{"formula": "monoclinic ordered Ga0.7Al0.3(110) surface", "sg": "C2/m, monoclinic", "case": "7.7 Å film", "xc": "r2SCAN", "density of states within about 0.2 eV of the Fermi level [states/eV per atom]": 0.332}